Simulation summary

Q: What does PET-OMat-S (machine-learned potential) give for Heusler MnNi2Ge?
A: The unit cell volume (Z = 4) is 193.5 Å³.

Q: What does OFR2 give for TaNbPdNi (P4mm)?
A: The volume of the unit cell (4 atoms) is 60.82 Å³.

Task: estimate the DFT (PBEsol) result for Ba2Sr2InGa3Al4 (I4mm).
Answer: unit-cell volume 634.9 Å³ and number of formula units Z 2

Q: What does PET-MAD-S 1.6 (machine-learned potential) give for AgCuF6 (P312)?
A: The unit-cell volume is 97.11 Å³, the number of atoms in the cell is 8 and the volume per atom is 12.14 Å³.

Task: estimate the DFT (r2SCAN) result for Cd6Ti6TeO20 (P1).
Answer: volume of the conventional unit cell (Z = 1) 397.7 Å³

Task: estimate the DFT (r2SCAN) result for CaIrAs (Cmcm).
Answer: unit-cell volume (12 atoms) 227.6 Å³ and volume per atom 18.97 Å³

Task: estimate the PET-OMAD-S (machine-learned potential) result for Ti3Ta6MoW2 (Immm).
Answer: unit cell volume 402.6 Å³, number of atoms in the cell 24 and volume per atom 16.77 Å³

Task: estimate the DFT (r2SCAN) result for Mn1 Ru6 Si5 (Cmmm, #65).
Answer: cell volume 299.8 Å³ and number of atoms in the cell 24

Task: estimate the DFT (r2SCAN) result for zinc metaborate (ZnB2O4) (I-4, #82).
Answer: unit cell volume (14 atoms) 116.1 Å³

Q: What does PET-OMat-S (machine-learned potential) give for MoB4 (Immm)?
A: The unit cell volume (Z = 2) is 85.58 Å³ and the volume per atom is 8.558 Å³.

Q: What does DFT (PBEsol) give for cubic aluminum phosphide?
A: The conventional cell volume (Z = 4) is 163.8 Å³.

Task: estimate the DFT (PBEsol) result for InGa3PSb3 (P3m1).
Answer: cell volume 222.3 Å³ and number of formula units Z 1